Calculated properties

According to GGA-PBE, ordered Al₀.₅In₀.₅ in P4/mmm, no. 123 has a volume of the unit cell of 44.02 Å³ and a number of atoms in the cell of 2.

According to r2SCAN+D3(BJ), TaSn3S8 in P-3m1 has a unit-cell volume of 264.5 Å³ and a number of formula units Z of 1.

According to MS2, Zn3P2S8 in P-4n2 has a cell volume of 555.6 Å³ and a number of atoms in the cell of 26.

At the GGA-PBE level, AsGaInN in P3m1, no. 156 shows a volume of the conventional unit cell (4 atoms) of 78.71 Å³.